DFT results

DFT (LDA) predicts that CaCu5-type YCu₅ has a cell volume of 82.94 Å³ and a number of atoms in the cell of 6. DFT (PBEsol) gives ScZrSiGeAs2 (Pmm2) a cell volume (Z = 1) of 108.5 Å³. optB88-vdW gives Ba4BiTe2Br (I4/mmm) a cell volume (Z = 2) of 685.2 Å³. DFT (PBEsol) gives NaAlTe₂ (#140) a cell volume of 447.7 Å³, a number of formula units Z of 4 and a volume per atom of 27.98 Å³. DFT (PBEsol) predicts that Rh₂Cu₃ (#166) has a cell volume (hexagonal axes) of 186.0 Å³, a number of atoms in the cell of 15 and a volume per atom of 12.40 Å³. DFT (PBEsol) predicts that SnSi₃S₈ (#81) has a cell volume of 277.2 Å³, a number of formula units Z of 1 and a volume per atom of 23.10 Å³. Vashishta (force field) gives low cristobalite (silicon dioxide) a cell volume (Z = 4) of 162.5 Å³. DFT (r2SCAN) gives MnRhTe₄ (#14) a cell volume (12 atoms) of 294.5 Å³.